compound	space group	theory	energy above hull [meV/atom]	density [g/cm³]
F6 Np1 Rb1 Tl1	P-31c	r2SCAN+U	64	5.62